Computed values

## MgH4S2Cl2 in C2/m
r2SCAN+rVV10 results
mean electron effective mass: 0.40 electron masses

## ordered In0.125Ga0.875Sb in F-43m
r2SCAN+rVV10 results
mean electron effective mass: 0.03 electron masses